Ta2WFe in P4/mmm, spins alternating (110) planes
functional: BLYP+SOC
remark: doubtful: it includes the strain energy of another functional's geometry
energy difference E − E(FM start): 51.27 meV per Fe atom